Crystal & Space group & Method & Remark & Result \\
\hline
orthorhombic LiB$_{6}$C & Amm2 & r2SCAN + spin-orbit coupling & - & relaxation-time-normalized electrical conductivity of the undoped crystal at 900 K 0.00054 ×10¹⁸ per Ω m s \\
orthorhombic TaCoGe (tantalum cobalt germanide) & Pnma & r2SCAN + spin-orbit coupling & The undoped crystal's own electrons and holes change the coefficient by 10 μV/K or more up to 10²¹ per cm³ at 300 K, up to 10²¹ at 600 K and up to 10²¹ at 900 K, and the second set's often at heavier doping and lower temperature too. Those values, of which some even have their sign reversed, hang on the overlap, and on giving electrons and holes the same relaxation time. HSE06 gives these bands no gap & intrinsic electrical conductivity in the a direction divided by the relaxation time at 300 K 19 ×10¹⁸ per Ω m s; intrinsic electrical conductivity in the a direction divided by the relaxation time at 600 K 22 ×10¹⁸ per Ω m s; intrinsic electrical conductivity in the a direction divided by the relaxation time at 900 K 26 ×10¹⁸ per Ω m s; relaxation-time-normalized electrical conductivity of the undoped crystal parallel to the b axis at 300 K 45 ×10¹⁸ per Ω m s; relaxation-time-normalized electrical conductivity of the undoped crystal parallel to the b axis at 600 K 53 ×10¹⁸ per Ω m s; relaxation-time-normalized electrical conductivity of the undoped crystal parallel to the b axis at 900 K 60 ×10¹⁸ per Ω m s \\
monoclinic Ag$_{2}$CdSnSe$_{3}$S & Cm & r2SCAN + spin-orbit coupling & The undoped crystal's own electrons and holes change the coefficient by 10 μV/K or more up to 10¹⁹ per cm³ at 600 K and up to 10²⁰ at 900 K, and the second set's often at heavier doping and lower temperature too. Those values, of which some even have their sign reversed, hang on the gap, and on giving electrons and holes the same relaxation time. r2SCAN usually makes a gap too narrow. HSE06 gives these bands a gap of 0.81 eV & relaxation-time-normalized electrical conductivity of the undoped crystal at 300 K 0.0085 ×10¹⁸ per Ω m s; relaxation-time-normalized electrical conductivity of the undoped crystal at 600 K 0.28 ×10¹⁸ per Ω m s; relaxation-time-normalized electrical conductivity of the undoped crystal at 900 K 1.1 ×10¹⁸ per Ω m s \\
cubic Mg-Ti-Rh-Al compound MgTiRhAl & F$\bar{4}$3m & r2SCAN + spin-orbit coupling & The undoped crystal's own electrons and holes change the coefficient by 10 μV/K or more up to 10¹⁸ per cm³ at 600 K and up to 10¹⁹ at 900 K, and the second set's often at heavier doping and lower temperature too. Those values hang on the gap, and on giving electrons and holes the same relaxation time. HSE06 gives these bands a gap of 1.11 eV & relaxation-time-normalized electrical conductivity of the undoped crystal at 600 K 0.0066 ×10¹⁸ per Ω m s; relaxation-time-normalized electrical conductivity of the undoped crystal at 900 K 0.19 ×10¹⁸ per Ω m s \\
rhombohedral ScInS$_{2}$ (scandium indium sulfide) & R3m & r2SCAN + spin-orbit coupling & The undoped crystal's own electrons and holes change the coefficient by 10 μV/K or more up to 10¹⁸ per cm³ at 600 K and up to 10¹⁹ at 900 K, and the second set's often at heavier doping and lower temperature too. Those values hang on the gap, and on giving electrons and holes the same relaxation time. r2SCAN usually makes a gap too narrow. HSE06 gives these bands a gap of 0.88 eV & relaxation-time-normalized electrical conductivity of the undoped crystal at 300 K 0.00013 ×10¹⁸ per Ω m s; relaxation-time-normalized electrical conductivity of the undoped crystal at 600 K 0.051 ×10¹⁸ per Ω m s; relaxation-time-normalized electrical conductivity of the undoped crystal at 900 K 0.47 ×10¹⁸ per Ω m s \\
YbClF & P4/nmm & r2SCAN + spin-orbit coupling & The undoped crystal's own electrons and holes change the coefficient by 10 μV/K or more up to 10¹⁹ per cm³ at 300 K, up to 10²¹ at 600 K and up to 10²¹ at 900 K, and the second set's often at heavier doping and lower temperature too. Those values, of which some even have their sign reversed, hang on the gap, and on giving electrons and holes the same relaxation time. r2SCAN usually makes a gap too narrow. HSE06 gives these bands a gap of 2.61 eV; The holes are so heavy that they may hop rather than move in bands, which the calculation assumes & relaxation-time-normalized electrical conductivity of the undoped crystal at 600 K 0.51 ×10¹⁸ per Ω m s; relaxation-time-normalized electrical conductivity of the undoped crystal at 900 K 3.6 ×10¹⁸ per Ω m s \\
SrYAuSe3 & P21/m & r2SCAN + spin-orbit coupling & The undoped crystal's own electrons and holes change the coefficient by 10 μV/K or more up to 10¹⁹ per cm³ at 600 K and up to 10¹⁹ at 900 K, and the second set's often at heavier doping and lower temperature too. Those values, of which some even have their sign reversed, hang on the gap, and on giving electrons and holes the same relaxation time. r2SCAN usually makes a gap too narrow. HSE06 gives these bands a gap of 0.91 eV & relaxation-time-normalized electrical conductivity of the undoped crystal at 300 K 0.00076 ×10¹⁸ per Ω m s; relaxation-time-normalized electrical conductivity of the undoped crystal at 600 K 0.10 ×10¹⁸ per Ω m s; relaxation-time-normalized electrical conductivity of the undoped crystal at 900 K 0.64 ×10¹⁸ per Ω m s \\
PrPt3B & P4mm & r2SCAN + spin-orbit coupling & The undoped crystal's own electrons and holes change the coefficient by 10 μV/K or more up to 10²¹ per cm³ at 300 K, up to 10²¹ at 600 K and up to 10²¹ at 900 K, and the second set's often at heavier doping and lower temperature too. Those values, of which some even have their sign reversed, hang on the overlap, and on giving electrons and holes the same relaxation time. r2SCAN can close a real gap. In the DFT code and without spin-orbit coupling, HSE06 gives these bands no gap & intrinsic electrical conductivity in the a direction divided by the relaxation time at 300 K 270 ×10¹⁸ per Ω m s; intrinsic electrical conductivity in the a direction divided by the relaxation time at 600 K 270 ×10¹⁸ per Ω m s; intrinsic electrical conductivity in the a direction divided by the relaxation time at 900 K 270 ×10¹⁸ per Ω m s; undoped electrical conductivity over relaxation time along the c axis at 300 K 300 ×10¹⁸ per Ω m s; undoped electrical conductivity over relaxation time along the c axis at 600 K 300 ×10¹⁸ per Ω m s; undoped electrical conductivity over relaxation time along the c axis at 900 K 310 ×10¹⁸ per Ω m s \\
Sr2BiInO6 & P21/c & r2SCAN + spin-orbit coupling & - & relaxation-time-normalized electrical conductivity of the undoped crystal at 900 K 0.00099 ×10¹⁸ per Ω m s \\
1T-HfSe2 & P-3m1 & r2SCAN + spin-orbit coupling & The undoped crystal's own electrons and holes change the coefficient by 10 μV/K or more up to 10¹⁸ per cm³ at 600 K and up to 10¹⁹ at 900 K, and the second set's often at heavier doping and lower temperature too. Those values hang on the gap, and on giving electrons and holes the same relaxation time. r2SCAN usually makes a gap too narrow. HSE06 gives these bands a gap of 0.96 eV & intrinsic electrical conductivity in the a direction divided by the relaxation time at 600 K 0.029 ×10¹⁸ per Ω m s; intrinsic electrical conductivity in the a direction divided by the relaxation time at 900 K 0.44 ×10¹⁸ per Ω m s; undoped electrical conductivity over relaxation time along the c axis at 600 K 0.012 ×10¹⁸ per Ω m s; undoped electrical conductivity over relaxation time along the c axis at 900 K 0.17 ×10¹⁸ per Ω m s \\
SrMgBiF & P4/nmm & HSE06 + spin-orbit coupling & - & relaxation-time-normalized electrical conductivity of the undoped crystal at 600 K 0.0023 ×10¹⁸ per Ω m s; relaxation-time-normalized electrical conductivity of the undoped crystal at 900 K 0.051 ×10¹⁸ per Ω m s \\
orthorhombic K$_{2}$CuNbSe$_{4}$ (potassium copper niobium selenide) & Fddd & r2SCAN + spin-orbit coupling & - & relaxation-time-normalized electrical conductivity of the undoped crystal at 900 K 0.00013 ×10¹⁸ per Ω m s \\
monoclinic LaBi$_{5}$O$_{9}$ (lanthanum bismuth oxide) & Cm & r2SCAN + spin-orbit coupling & - & relaxation-time-normalized electrical conductivity of the undoped crystal at 900 K 0.00049 ×10¹⁸ per Ω m s \\
tetragonal zirconium silicon selenide & P4/nmm & HSE06 + spin-orbit coupling & - & relaxation-time-normalized electrical conductivity of the undoped crystal at 300 K 70 ×10¹⁸ per Ω m s; relaxation-time-normalized electrical conductivity of the undoped crystal at 600 K 99 ×10¹⁸ per Ω m s; relaxation-time-normalized electrical conductivity of the undoped crystal at 900 K 130 ×10¹⁸ per Ω m s \\
trigonal GaGeAsS & P3m1 & r2SCAN + spin-orbit coupling & The undoped crystal's own electrons and holes change the coefficient by 10 μV/K or more up to 10¹⁸ per cm³ at 900 K, and the second set's often at heavier doping and lower temperature too. Those values hang on the gap, and on giving electrons and holes the same relaxation time. r2SCAN usually makes a gap too narrow. HSE06 gives these bands a gap of 1.50 eV & intrinsic electrical conductivity in the a direction divided by the relaxation time at 600 K 0.00011 ×10¹⁸ per Ω m s; intrinsic electrical conductivity in the a direction divided by the relaxation time at 900 K 0.0085 ×10¹⁸ per Ω m s; undoped electrical conductivity over relaxation time along the c axis at 600 K 0.00023 ×10¹⁸ per Ω m s; undoped electrical conductivity over relaxation time along the c axis at 900 K 0.017 ×10¹⁸ per Ω m s \\
rhombohedral silver indium disulfide & R$\bar{3}$m & r2SCAN + spin-orbit coupling & The undoped crystal's own electrons and holes change the coefficient by 10 μV/K or more up to 10¹⁹ per cm³ at 600 K and up to 10²⁰ at 900 K, and the second set's often at heavier doping and lower temperature too. Those values, of which some even have their sign reversed, hang on the gap, and on giving electrons and holes the same relaxation time. r2SCAN usually makes a gap too narrow. HSE06 gives these bands a gap of 0.90 eV & intrinsic electrical conductivity in the a direction divided by the relaxation time at 300 K 0.0054 ×10¹⁸ per Ω m s; intrinsic electrical conductivity in the a direction divided by the relaxation time at 600 K 0.59 ×10¹⁸ per Ω m s; intrinsic electrical conductivity in the a direction divided by the relaxation time at 900 K 3.4 ×10¹⁸ per Ω m s; undoped electrical conductivity over relaxation time along the c axis at 300 K 0.0059 ×10¹⁸ per Ω m s; undoped electrical conductivity over relaxation time along the c axis at 600 K 0.64 ×10¹⁸ per Ω m s; undoped electrical conductivity over relaxation time along the c axis at 900 K 3.6 ×10¹⁸ per Ω m s \\
rhombohedral VFe$_{4}$AlSi$_{2}$ (vanadium iron aluminum silicide) & R$\bar{3}$m & r2SCAN + spin-orbit coupling & The undoped crystal's own electrons and holes change the coefficient by 10 μV/K or more up to 10¹⁸ per cm³ at 600 K and up to 10¹⁹ at 900 K, and the second set's often at heavier doping and lower temperature too. Those values hang on the gap, and on giving electrons and holes the same relaxation time & intrinsic electrical conductivity in the a direction divided by the relaxation time at 600 K 0.039 ×10¹⁸ per Ω m s; intrinsic electrical conductivity in the a direction divided by the relaxation time at 900 K 0.60 ×10¹⁸ per Ω m s; undoped electrical conductivity over relaxation time along the c axis at 600 K 0.037 ×10¹⁸ per Ω m s; undoped electrical conductivity over relaxation time along the c axis at 900 K 0.53 ×10¹⁸ per Ω m s \\
monoclinic Ba$_{2}$SrCa$_{3}$Te$_{6}$ (barium strontium calcium telluride) & C2/m & r2SCAN + spin-orbit coupling & - & undoped electrical conductivity over relaxation time along the best-conducting direction at 900 K 0.00035 ×10¹⁸ per Ω m s; undoped σ/τ along the second-best conducting axis at 900 K 0.00034 ×10¹⁸ per Ω m s; undoped σ/τ along the least conducting axis at 900 K 0.00032 ×10¹⁸ per Ω m s \\
In2GaAs3 & I-4m2 & HSE06 + spin-orbit coupling & - & intrinsic electrical conductivity in the a direction divided by the relaxation time at 300 K 5.9e-05 ×10¹⁸ per Ω m s; intrinsic electrical conductivity in the a direction divided by the relaxation time at 600 K 0.022 ×10¹⁸ per Ω m s; intrinsic electrical conductivity in the a direction divided by the relaxation time at 900 K 0.20 ×10¹⁸ per Ω m s; undoped electrical conductivity over relaxation time along the c axis at 600 K 0.019 ×10¹⁸ per Ω m s; undoped electrical conductivity over relaxation time along the c axis at 900 K 0.17 ×10¹⁸ per Ω m s \\
orthorhombic Ru-Ga compound RuGa$_{2}$ & Fddd & HSE06 + spin-orbit coupling & - & intrinsic electrical conductivity in the a direction divided by the relaxation time at 600 K 0.050 ×10¹⁸ per Ω m s; intrinsic electrical conductivity in the a direction divided by the relaxation time at 900 K 0.56 ×10¹⁸ per Ω m s; relaxation-time-normalized electrical conductivity of the undoped crystal parallel to the b axis at 600 K 0.025 ×10¹⁸ per Ω m s; relaxation-time-normalized electrical conductivity of the undoped crystal parallel to the b axis at 900 K 0.30 ×10¹⁸ per Ω m s; undoped electrical conductivity over relaxation time along the c axis at 600 K 0.027 ×10¹⁸ per Ω m s; undoped electrical conductivity over relaxation time along the c axis at 900 K 0.32 ×10¹⁸ per Ω m s \\
tetragonal BeGeSb$_{2}$ & I$\bar{4}$2d & HSE06 + spin-orbit coupling & - & relaxation-time-normalized electrical conductivity of the undoped crystal at 300 K 0.0012 ×10¹⁸ per Ω m s; relaxation-time-normalized electrical conductivity of the undoped crystal at 600 K 0.11 ×10¹⁸ per Ω m s; relaxation-time-normalized electrical conductivity of the undoped crystal at 900 K 0.69 ×10¹⁸ per Ω m s \\
monoclinic Zr$_{3}$Pd$_{4}$As$_{4}$ (zirconium palladium arsenide) & Pm & r2SCAN + spin-orbit coupling & The undoped crystal's own electrons and holes change the coefficient by 10 μV/K or more up to 10²⁰ per cm³ at 300 K, up to 10²¹ at 600 K and up to 10²¹ at 900 K, and the second set's often at heavier doping and lower temperature too. Those values, of which some even have their sign reversed, hang on the overlap, and on giving electrons and holes the same relaxation time. r2SCAN can close a real gap. HSE06 gives these bands no gap & relaxation-time-normalized electrical conductivity of the undoped crystal at 300 K 22 ×10¹⁸ per Ω m s; relaxation-time-normalized electrical conductivity of the undoped crystal at 600 K 24 ×10¹⁸ per Ω m s; relaxation-time-normalized electrical conductivity of the undoped crystal at 900 K 26 ×10¹⁸ per Ω m s \\
ilmenite-type CuVO$_{3}$ & R$\bar{3}$ & HSE06 + spin-orbit coupling & - & intrinsic electrical conductivity in the a direction divided by the relaxation time at 900 K 0.0055 ×10¹⁸ per Ω m s; undoped electrical conductivity over relaxation time along the c axis at 900 K 0.0029 ×10¹⁸ per Ω m s \\
CsCl-type TiFe & - & HSE06 + spin-orbit coupling & - & relaxation-time-normalized electrical conductivity of the undoped crystal at 300 K 240 ×10¹⁸ per Ω m s; relaxation-time-normalized electrical conductivity of the undoped crystal at 600 K 240 ×10¹⁸ per Ω m s; relaxation-time-normalized electrical conductivity of the undoped crystal at 900 K 240 ×10¹⁸ per Ω m s \\
monoclinic CuScSeS & C2/m & HSE06 + spin-orbit coupling & - & undoped electrical conductivity over relaxation time along the best-conducting direction at 900 K 0.00048 ×10¹⁸ per Ω m s; undoped σ/τ along the second-best conducting axis at 900 K 0.00040 ×10¹⁸ per Ω m s; undoped σ/τ along the least conducting axis at 900 K 0.00021 ×10¹⁸ per Ω m s \\
marcasite ferrous disulfide & Pnnm & r2SCAN + spin-orbit coupling & The undoped crystal's own electrons and holes change the coefficient by 10 μV/K or more up to 10¹⁸ per cm³ at 900 K, and the second set's often at heavier doping and lower temperature too. Those values hang on the gap, and on giving electrons and holes the same relaxation time. r2SCAN usually makes a gap too narrow. HSE06 gives these bands a gap of 2.23 eV & intrinsic electrical conductivity in the a direction divided by the relaxation time at 600 K 6.2e-05 ×10¹⁸ per Ω m s; intrinsic electrical conductivity in the a direction divided by the relaxation time at 900 K 0.0098 ×10¹⁸ per Ω m s; relaxation-time-normalized electrical conductivity of the undoped crystal parallel to the b axis at 600 K 3.7e-05 ×10¹⁸ per Ω m s; relaxation-time-normalized electrical conductivity of the undoped crystal parallel to the b axis at 900 K 0.0065 ×10¹⁸ per Ω m s; undoped electrical conductivity over relaxation time along the c axis at 600 K 4.2e-05 ×10¹⁸ per Ω m s; undoped electrical conductivity over relaxation time along the c axis at 900 K 0.0079 ×10¹⁸ per Ω m s \\
BaP3 & P21/c & r2SCAN + spin-orbit coupling & - & relaxation-time-normalized electrical conductivity of the undoped crystal at 900 K 0.00086 ×10¹⁸ per Ω m s \\
tetragonal CaCu$_{2}$Si$_{2}$ (calcium copper silicide) & I4/mmm & r2SCAN + spin-orbit coupling & The undoped crystal's own electrons and holes change the coefficient by 10 μV/K or more up to 10²¹ per cm³ at 300 K, up to 10²¹ at 600 K and up to 10²¹ at 900 K, and the second set's often at heavier doping and lower temperature too. Those values hang on the overlap, and on giving electrons and holes the same relaxation time. r2SCAN can close a real gap & relaxation-time-normalized electrical conductivity of the undoped crystal at 300 K 710 ×10¹⁸ per Ω m s; relaxation-time-normalized electrical conductivity of the undoped crystal at 600 K 710 ×10¹⁸ per Ω m s; relaxation-time-normalized electrical conductivity of the undoped crystal at 900 K 710 ×10¹⁸ per Ω m s \\
monoclinic AuSiAs & C2 & r2SCAN + spin-orbit coupling & The undoped crystal's own electrons and holes change the coefficient by 10 μV/K or more up to 10¹⁸ per cm³ at 600 K and up to 10¹⁹ at 900 K, and the second set's often at heavier doping and lower temperature too. Those values hang on the gap, and on giving electrons and holes the same relaxation time. r2SCAN usually makes a gap too narrow. HSE06 gives these bands a gap of 0.78 eV & undoped electrical conductivity over relaxation time along the best-conducting direction at 300 K 6.2e-05 ×10¹⁸ per Ω m s; undoped electrical conductivity over relaxation time along the best-conducting direction at 600 K 0.066 ×10¹⁸ per Ω m s; undoped electrical conductivity over relaxation time along the best-conducting direction at 900 K 0.88 ×10¹⁸ per Ω m s; undoped σ/τ along the second-best conducting axis at 300 K 1.7e-05 ×10¹⁸ per Ω m s; undoped σ/τ along the second-best conducting axis at 600 K 0.026 ×10¹⁸ per Ω m s; undoped σ/τ along the second-best conducting axis at 900 K 0.44 ×10¹⁸ per Ω m s \\